crystal, symmetry, theory, result, lab value
K2 Mn1 S2, No. 72, r²SCAN+rVV10, vibrational free energy at 50 K 30 meV atom⁻¹; vibrational free energy at 100 K 25 meV atom⁻¹; vibrational free energy at 200 K 5 meV atom⁻¹; vibrational free energy at 298 K -26 meV atom⁻¹; vibrational free energy at 600 K -165 meV atom⁻¹; vibrational free energy at 1000 K -409 meV atom⁻¹, -
C14H6Dy2K2O18, P-1, r²SCAN+rVV10, K/G 2.11; longitudinal sound velocity 4.49 km/s; transverse speed of sound 2.42 km/s; v_m 2.70 km/s; Θ_D 358 K; minimum lattice thermal conductivity κ_min 1.0 W m⁻¹ K⁻¹, -
Ac3 K3 S8 U1, No. 166, hybrid DFT (HSE06), calculated minimum vertical gap between the valence and conduction bands 2.91 eV, -
Hg1 Pt2 Se3, No. 164, r²SCAN+rVV10, density 10.92 g cm⁻³; E_hull (compound itself excluded from the hull) -54 meV atom⁻¹; cohesion energy 3.94 eV atom⁻¹; density of states at the Fermi level 0.11 per eV per atom, "density 10.9 g/cm³ (jacutingaite, synthetic)"
"orthorhombic CaAg(001) deposited on fcc Cu(111), lattice match 4", -, r²SCAN+rVV10, ideal work of separation (W_sep) 2.28 J m⁻²; shortest interatomic distance across the interface 2.53 Å; ΔΦ (CaAg relative to Cu) -1.68 eV, -
Li3 Pu1 Sc2 Te6, No. 12, r²SCAN+rVV10, total magnetic moment per atom 0.00 μ_B/atom, -
O8 Rb1 Ti4, No. 8, r²SCAN+U, electron band mass 4.00 m₀, -
In3 Ir2 Mg3 Rh1, No. 189, DFT (r2SCAN), shortest Rh–In bond length 2.71 Å; shortest Ir–In bond length 2.74 Å; shortest Mg–Ir bond length 2.85 Å, -